Simulation summary

Within r2SCAN meta-GGA, ZnSrMgN₂ (I4mm, tetragonal) is found to have a unit-cell volume (10 atoms) of 162.4 Å³ and a volume per atom of 16.24 Å³. Within DFT (PBE), BeIr₂YB (F222, orthorhombic) is found to have a unit-cell volume (40 atoms) of 617.2 Å³. Within SCAN, GaInSb₂N₄ (Pm, monoclinic) is found to have a volume of the conventional unit cell of 132.5 Å³ and a number of atoms in the cell of 8. AlScN₂ (R-3m, rhombohedral) was studied in DFT (PBEsol), where its unit-cell volume (hexagonal axes) equals 117.7 Å³ and its number of formula units Z equals 3.